Computed values

PBEsol predicts that Y2CoRh2Ge (C2/m) has a unit-cell volume (Z = 2) of 198.8 Å³ and a volume per atom of 16.56 Å³.

PBEsol predicts that Na$_{2}$Ba$_{2}$SeSF$_{2}$ (Imma) has a unit-cell volume (32 atoms) of 728.2 Å³.